Simulation summary

Within Kwant, on bands from HSE06 with spin-orbit coupling, BiSbS3 [Pnma] (remark: or less, for an indirect gap, without phonons) is found to have a forward-bias peak tunneling current of -6 log₁₀ of A/cm².